Crystal, Space group, Case, expt., Theory, Remark, Result
Hf5MnSn2, I4/mcm, -, -, r²SCAN, -, cell volume per atom 20.9 A^3/atom
LaOBr(001) with an Al(001) overlayer, -, -, -, r²SCAN+rVV10, this method failed a lab check: a work of adhesion's change between two substrates, work of separation (WoS) 0.24 J m-2; adhesion work (no more than twice the surface energy of the metal) 0.24 J m-2; contact angle θ 143 °
NaSbF6, Fm-3m, -, -, r²SCAN, has imaginary modes, ε∞ 1.71; refractive index 1.31; Δn 0.000; reflectance in the transparent region below the gap 0.018; electronic dipole polarizability 6.57 Å³ per formula unit; maximum polar LO phonon wavenumber 698 cm⁻¹
K2NaH2F, Cm, -2.4% biaxial strain in the (001) plane, -, r²SCAN+D3(BJ), -, average high-frequency dielectric constant 2.434; orientationally averaged refractive index in the long-wavelength limit 1.560
N, P63/mmc, -, "N2 (solid): refractive index = 1.22 (at 488 nm, 60 K)", G0W0+BSE, -, binding energy of the lowest Q = 0 exciton 6.213 eV; first bright exciton energy EX 12.23 eV; BSE refractive index at 589 nm 1.290
Li2Ba2AgAsTe2, P63mc, (21-30)-oriented surface, -, r²SCAN+rVV10, -, E_surf 0.63 J m-2
TaNb2Mn3, I4/mmm, I4/mmm order with 67% unlike pairs, -, r²SCAN, -, density 10.38 g/cc; average distance from each atom to its closest neighbor 2.639 Å; unit cell dimension a 4.312 Å; cell parameter along the c axis 18.30 Å
BaYFe4O7, P21, -, -, r²SCAN+U, -, shear modulus μ 37.9 GPa; tensile modulus 103 GPa; Poisson's ratio 0.35; density 5.16 g/cc; bulk modulus of elasticity 115 GPa; elastic anisotropy (universal index) 0.26
"TiN(100)/BaHfN2(001) interface, lattice match 2", -, -, -, r²SCAN+rVV10, -, shortest nearest-neighbour distance across the interface 2.93 Å; interface dipole potential 0.915 eV
GeAl2O4, Ama2, -, -, PBEsol, doubtful, electron effective mass 1.13 m_e
orthorhombic CdP2, -, at 300 K, -, r²SCAN, -, percentage ratio of third-order to harmonic forces under classical thermal sampling 18; percentage contribution of four-phonon processes to the scattering of heat-carrying phonons 9; Wigner coherence term as a percentage of total κL 1
LaScO3(100) with a Ni(111) overlayer, -, -, -, r²SCAN+rVV10, this method failed a lab check: a work of adhesion's change between two substrates, work of separation (WoS) 1.54 J m-2; adhesion work (no more than twice the surface energy of the metal) 1.54 J m-2; contact angle θ 112 °
YNiGe, P63/mmc, on the lattice of LaNiGe, -, PBEsol+DMFT, -, largest long-lived d-shell local moment in the paramagnetic state 0.098 μ_B; largest instantaneous d-shell moment m_inst 1.004 μ_B; QP mass enhancement 1.249
FeSi-type RuSi, -, -, -, r²SCAN, -, CBM shift per unit temperature at 300 K excluding lattice expansion -0.22 meV/K; zero-point shift ΔE_CBM excluding lattice expansion -58 meV; fixed-lattice ΔE_CBM(300 K) -101 meV
Y2TeS2, P-3m1, -, -, r²SCAN+rVV10, -, bulk modulus 68 GPa
K3NiH5, P4/mbm, -, -, r²SCAN, -, calculated band gap 2.38 eV
Li3SbO4, P2/c, H interstitial defect, -, r²SCAN with HSE06 band edges, -, number of unpaired spins in charge state +1 0.00; number of unpaired spins in charge state 0 1; number of unpaired spins in charge state -1 0.00
Hf4CrFeAl6, P-3m1, "double counting: fixed, bands: pbesol, kelvin: 600", -, "PBEsol+DMFT at 600 K with a fixed double counting, paramagnetic", -, DMFT-calculated electronic gap of the paramagnet 0.0 eV; ratio of the DMFT effective mass to the band mass 2.03; γ_DMFT per f.u. 37.4 mJ/(mol K²); DMFT persistent local moment 1.65 μ_B; DMFT instantaneous local magnetic moment 2.63 μ_B
CaMgZn2Cd, I-4m2, -, -, r²SCAN, -, density 4.699 g/cc; average distance from each atom to its closest neighbor 2.733 Å; unit cell dimension a 4.268 Å; cell parameter along the c axis 11.94 Å; avg. NN distance at the Cd site (4 neighbors) 2.770 Å
double perovskite La2ZnMnO6, -, -, -, r²SCAN+U, -, phonon cut-off frequency ν_max 679 cm⁻¹; phonon band centre 316 cm⁻¹; TD derived from the average phonon frequency 605 K; largest gap in the phonon spectrum 31 cm⁻¹; ZPE 58.7 meV atom⁻¹; specific heat cv at 298 K 0.406 J/g·K
Ag6MnF12, R-3, -, -, HSE06, -, calculated spin-resolved band gap (one channel) 3.63 eV
"ScGe(010)/Cu(111) interface, lattice match 4", -, -, -, r²SCAN+rVV10, -, work of interfacial separation 2.29 J m-2; shortest nearest-neighbour distance across the interface 2.51 Å; contact potential difference -2.18 eV
FeCo4, I4/mmm, -, -, r²SCAN, -, hyperbolic spectral bandwidth Δ(ħω) 0.00 eV; average interband ε₂ between 800 and 2500 nm 22
Na3AgCl4, I4/mmm, -, -, r²SCAN, -, energy above the convex hull 1 meV atom⁻¹; cohesive energy per atom 3.14 eV/atom; density 3.03 g/cc
Hf3Ni2Si2Ge2, Cm, -, -, PBEsol, -, mean density of states in a window of roughly ±0.4 eV centred on EF 0.382 states/eV per atom; enthalpy of mixing ΔH_mix from the C2/m end members Hf3Ni2Si4 and Hf3Ni2Ge4 9.359 meV atom⁻¹
(O2)Bi2F6, Cmce, -, -, r²SCAN+rVV10, -, abs(CQ) for O 8.73 MHz; max. NQR freq. (O) 2.61 MHz
monoclinic Cu2SiS3, Cc, p-type carriers, -, HSE06+SOC, -, 900 K Seebeck coefficient when doped to 1e+18 carriers per cubic centimeter 767 uV/K; 900 K Seebeck coefficient when doped to 1e+19 carriers per cubic centimeter 569 uV/K; 900 K Seebeck coefficient when doped to 1e+20 carriers per cubic centimeter 372 uV/K; 900 K Seebeck coefficient when doped to 1e+21 carriers per cubic centimeter 186 uV/K
CsTa3O6(SeO3)2, P-3m1, -, -, vdW-DF3-opt2, -, calculated band gap 2.61 eV
C12H14AgF6N6Sb, C2/c, -, -, r²SCAN, -, non-SOC r2SCAN band gap 2.26 eV
La2IrZn3, Cm, -, -, r²SCAN, -, DOS at EF with SOC 0.56 per eV per atom; cohesive energy per atom with spin-orbit coupling (SOC) 3.59 eV/atom
Mn2AgAu6, C2/m, -, -, r²SCAN, -, modulus of the Mn atomic spin moment with SO coupling 4.28 μ_B
Ru3OsGa4Al4, P4mm, -, -, r²SCAN, -, cell volume per atom 13.9 A^3/atom